DFT results

Within DFT-r2SCAN, LiH (R3m) is found to have a unit-cell volume (hexagonal axes, Z = 6) of 98.40 Å³.
Within MACE-MPA-0 (machine-learned potential), Cr4Al11 (P-1) is found to have a unit cell volume of 220.1 Å³, a number of formula units Z of 1 and a volume per atom of 14.68 Å³.